| Formula | Symmetry | System | Method | Remark | Result | experimental value |
|---|---|---|---|---|---|---|
| LaRh5SnP2 | P4/mmm | - | r²SCAN | - | ρλ product along the least favorable axis 23.0 ×10⁻¹⁶ Ω m² | - |
| orthorhombic Ag6 Cu1 Ni3 Ru6 | Fmm2, orthorhombic | - | r²SCAN | - | volume per atom 14.2 A^3/atom | - |
| tetragonal Hf1 Mg1 O6 W1 | P4_2nm, tetragonal | - | r²SCAN | signs depend on the cell's orientation | optical-phonon contribution to the Pockels tensor element r33 -5.24 pm/V; optical-phonon contribution to the Pockels tensor element r13 1.39 pm/V; optical-phonon contribution to the Pockels tensor element r51 1.17 pm/V | - |
| triclinic Cu1 K2 O8 Se2 | P-1, triclinic | - | r²SCAN | - | shortest Se–O bond length 1.63 Å; shortest Cu–O bond length 1.94 Å; shortest K–O bond length 2.70 Å | - |
| orthorhombic Al4 Ir1 Ni1 Y2 | Amm2, orthorhombic | - | r²SCAN | - | hyperbolic window width 0.00 eV; mean imaginary part of the interband dielectric function from 800 to 2500 nm 28 | - |
| rhombohedral Br6 Ge1 Hg1 Rb2 | R-3, rhombohedral | - | r2SCAN+rVV10 | - | shortest Ge–Br bond length 2.74 Å; shortest Hg–Br bond length 2.79 Å; shortest Rb–Br bond length 3.47 Å | - |
| Cr(110) on top of Ta2O5(111) (B-type pentoxide structure) | - | - | r2SCAN+rVV10 with HSE06 band edges | - | n-type barrier height 0.73 eV | - |
| cubic Cs2 F6 Ir1 | Fm-3m, cubic | - | PBEsol | - | magnetization M 0.11 Bohr magnetons per atom | - |
| anti-Ruddlesden-Popper Ca4Sb2O | I4/mmm | - | diffusion Monte Carlo on cohesion (with LDA's fixed nodes) | - | DMC cohesive energy 4.00 eV/atom | - |
| Nb6Co7 mu phase | - | - | r²SCAN | - | number of electrons in occupied 4d states per Nb atom 4.3; band center ε_4d − E_F of occupied Nb states -2.33 eV; number of electrons in occupied 3d states per Co atom 7.7; band center ε_3d − E_F of occupied Co states -2.61 eV | - |
| MnPt | P4/mmm | (100) surface, ending in half a plane of Mn over Pt | r²SCAN | - | shift of the outer Mn atoms toward the vacuum, relative to the slab midplane -0.09 Å | - |
| Sc10Bi3Te3 | P-62m | - | r²SCAN | - | volume per atom 23.5 A^3/atom | - |
| LaCo3O6 | C2/m | - | r2SCAN+U | - | average QTAIM atomic volume of La 20.3 Å3; average QTAIM atomic volume of Co 7.2 Å3; average QTAIM atomic volume of O 12.4 Å3 | - |
| orthorhombic As2 Cd1 Eu2 | Cmc2_1, orthorhombic | - | r2SCAN+rVV10 | - | reflectivity (450 nm) 38 %; reflectivity (550 nm) 32 %; reflectivity (633 nm) 32 %; reflectivity (650 nm) 31 % | - |
| VMnRh6 | P4/mmm | - | r²SCAN | - | computed bandgap energy 0.00 eV | - |
| monoclinic Br2 Mg3 O6 Te2 | C2/m, monoclinic | - | HSE06 | - | computed direct band gap 4.52 eV; computed band gap with SOC 4.43 eV; computed minimum direct band gap with spin-orbit coupling 4.46 eV | - |
| monoclinic Hf2 N6 Ti3 Zr1 | C2/m, monoclinic | at 6 GPa | r²SCAN | without LO-TO splitting | maximum zone-center phonon frequency (no LO-TO splitting) 569 cm^-1 | - |
| monoclinic As1 Pb1 Sc4 Te2 | P2/m, monoclinic | - | HSE06 | - | N(E) within ~0.2 eV of E_F 0.311 states/eV per atom; G_Hill 43.80 GPa; VRH-averaged elastic modulus E 109.0 GPa; Poisson's ratio (Hill) 0.244; polycrystalline longitudinal sound velocity 4.603 km/s; transverse acoustic velocity v_T in polycrystalline form 2.677 km/s | - |
| TiGeO4 | Cmmm | Ge on Ti's site | r2SCAN with HSE06 band edges | - | transition level ε(+/0) measured from the VBM 0.13 eV; transition level ε(+/0) measured down from the CBM 2.77 eV | - |
| orthorhombic Cd1 Cs1 Gd1 Te3 | Cmcm, orthorhombic | - | r2SCAN+rVV10 | - | distance to the convex hull 0.0 meV/atom; atomization energy per atom 3.61 eV/atom; density ρ 5.83 g cm⁻³; E_form (SOC) -1.289 eV/atom | density 5.829 g/cm³ (orthorhombic, X-ray density) |
| Cu2CdGeTeSe3 | Cm | at 300 K | r2SCAN+rVV10 | - | median mean free path Λ of thermal energy carriers 120 nm; v_median of heat-carrying phonons 2.0 km/s; κ-weighted median phonon relaxation time 51 ps | - |
| monoclinic In2 Rh3 Zn2 | C2/m, monoclinic | - | r²SCAN | - | principal component of the electric field gradient at the zinc site -5.06 ×10²¹ V/m²; asymmetry parameter of the electric field gradient at Zn 0.67; modulus of the zinc nuclear quadrupole coupling e²Qq/h 14.9 MHz; highest nuclear quadrupole resonance frequency of zinc 4.17 MHz; principal component of the electric field gradient at the indium site 10.6 ×10²¹ V/m²; asymmetry parameter of the electric field gradient at In 0.29 | - |
| orthorhombic Au3 Ce2 Ga1 La2 | Pmm2, orthorhombic | 1/1 SL | PBEsol | - | maximum local spin moment 0.793 μ_B | - |
| alpha-ThSi2-type LaSi2 | - | - | r²SCAN | - | modulus of rigidity 42 GPa; Young's modulus 107 GPa | - |
| monoclinic La2SiO5 | - | - | r²SCAN | - | rms atomic displacement of lanthanum per Cartesian direction at 298 K 0.073 Å; rms atomic displacement of silicon per Cartesian direction at 298 K 0.070 Å; rms atomic displacement of oxygen per Cartesian direction at 298 K 0.093 Å | - |
| HfFeAl5 | P4/mmm | - | r²SCAN | metallic, and in good metals electrons carry most of the heat | bulk modulus divided by modulus of rigidity 1.36; longitudinal wave velocity 6.34 km/s; S-wave velocity V_S 3.86 km/s; mean sound velocity v_m 4.27 km/s; Debye temperature T_D 504 K; glass limit of κ_lat 1.2 W m-1 K-1 | - |
| Cs2SiH6 | Fm-3m | - | LDA | - | conduction-band effective mass 0.41 mₑ | - |
| Ba2Ir3O8 | C2/m | - | r²SCAN | - | maximum local magnetic moment 0.48 μ_B; magnetization 0.18 T | - |
| trigonal F1 Li2 O2 V1 | P-3m1, trigonal | temperature: 300 | Boltzmann equation in the hybrid HSE06 | - | mean relative phonon linewidth at 300 K (BTE, HSE06) 5.10 %; fractional contribution of the wave-like channel to κ_ph at T = 300 K (BTE, HSE06 force constants) 8.59 % | - |
| tetragonal Ce1 Co1 H1 P1 | P4/nmm, tetragonal | - | r²SCAN | - | average Bader charge of Ce 1.63 e; average Bader charge of Co 0.04 e; average Bader charge of P -1.00 e; average Bader charge of H -0.66 e | - |
| rhombohedral Mn1 S6 Sc2 Zr1 | R3, rhombohedral | - | r²SCAN | - | E(VB) − E(VB−1) in the spin channel of the valence-band maximum 0.02 eV | - |
| B2O3-II | - | V_B defect, optimal growth conditions for forming the defect | r2SCAN with HSE06 band edges | - | ΔE_f(q = -3) with the Fermi energy at the VBM 15.63 eV | - |